Computed values

r2SCAN+U gives TlCrPuO6 [P-31c] a mean atomic volume of 13 Å³/atom.
HSE06 with spin–orbit coupling predicts that the junction between ZnSe0.625S0.375 and GaP0.25As0.75 grown on GaAs(110) has a band offset VBM(first layer) − VBM(second layer) of -1.012 eV, a computed band gap Eg of the first layer of 2.407 eV and a computed band gap Eg of the second layer of 1.468 eV.
DFT-r2SCAN gives LaWO4Cl [Pnma] an occupation n_5d per La atom of 1.1, an occupied La 5d band center relative to the valence band maximum of -2.62 eV, an occupation n_4f per La atom of 0.2, an occupied La 4f band center relative to the valence band maximum of -1.68 eV, an occupation n_5d per W atom of 3.1 and an occupied W 5d band center relative to the valence band maximum of -3.95 eV.
DFT-HSE06 gives MnP-type PtGe [Pnma] a frequency of the lowest Γ-point optical mode (negative values denote imaginary frequencies) of 45.97 cm^-1.
DFT-r2SCAN gives trigonal Nb3N4 [P-3] a density of 6.99 g/cm³, an E_compound − E_competing phases of 50 meV per atom, an E_coh of 6.66 eV atom⁻¹ and a density of states at the Fermi energy of 0.28 per eV per atom.
r2SCAN+rVV10 gives triclinic C4H22Cl3NdO10 [P-1] a mean Bader charge on neodymium atoms of 2.36 e, a mean Bader charge on hydrogen atoms of 0.47 e, a mean Bader charge on carbon atoms of 0.48 e, a mean Bader charge on oxygen atoms of -1.24 e and a mean Bader charge on chlorine atoms of -0.74 e.
DFT-r2SCAN gives monoclinic AuY4TeS2 [P2/m] a hyperbolic bandwidth of 0.00 eV and an average imaginary part of the interband relative permittivity (800–2500 nm) of 25.
DFT-r2SCAN predicts that cubic ordered Ba0.5Ca0.5Rh2 [F-43m] has a spectral reflectance R(λ) at 450 nm of 44 %, a spectral reflectance R(λ) at 550 nm of 68 %, a spectral reflectance R(λ) at 633 nm of 69 % and a spectral reflectance R(λ) at 650 nm of 70 %.
r2SCAN+rVV10 shifted to the HSE06 gap gives BaCuAs [I41md] a long-wavelength index of refraction of 3.47, an optical dielectric constant of 12.1, a real refractive index (589 nm) of 4.23, a long-wavelength birefringence of 0.340, a birefringence at 589 nm of 0.531 and a photon energy hν at the 1 per micron onset of direct absorption of 0.77 eV.
DFT-PBEsol predicts that InTi2C MAX phase has a mean atomic volume of 15 Å³/atom.
DFT-HSE06 gives tetragonal Fe4Co4Mn [I4/mmm] (remark: doubtful) a mean atomic volume of 13 Å³/atom.
r2SCAN with HSE06 band edges predicts that GaN(0001) with a HfMo2 overlayer (remark: this method failed its lab check) has an Ec − EF at the interface of 2.19 eV and an EF − Ev at the interface of 0.96 eV.